{"formula": "rhombohedral La₂PtAl₃", "sg": "R-3m, No. 166", "xc": "r²SCAN", "unit cell volume (hexagonal axes) [Å³]": 380.8, "number of atoms in the cell": 18}
{"formula": "monoclinic CdPb₂Te₃", "sg": "C2, No. 5", "xc": "PET-OMat-S (machine-learned potential)", "unit cell volume [Å³]": 425.6, "number of atoms in the cell": 12, "volume per atom [Å³]": 35.46}
{"formula": "monoclinic C₁₂H₁₄CaN₂O₈", "sg": "C2/m, No. 12", "xc": "r2SCAN+rVV10", "unit cell volume [Å³]": 1396, "number of atoms in the cell": 148}
{"formula": "orthorhombic Bi₄Se₃O₄", "sg": "Amm2, No. 38", "xc": "SevenNet-0 (machine-learned potential)", "unit cell volume (22 atoms) [Å³]": 446.4}
{"formula": "spinel ZnIn2O4", "sg": "Fd-3m", "xc": "r2SCANh", "unit cell volume (56 atoms) [Å³]": 704.5}
{"formula": "InGa3Al2N6", "sg": "Cm", "xc": "GGA-PBE", "unit cell volume [Å³]": 288.8, "number of formula units Z": 2, "volume per atom [Å³]": 12.03}
{"formula": "monoclinic InGa₂N₃", "sg": "Cc, No. 9", "xc": "r2SCANh", "unit cell volume [Å³]": 601.4, "number of atoms in the cell": 48}
{"formula": "orthorhombic CdHg₄SSe₄", "sg": "Imm2, No. 44", "xc": "GGA-PBEsol", "unit cell volume [Å³]": 559.5, "number of atoms in the cell": 20}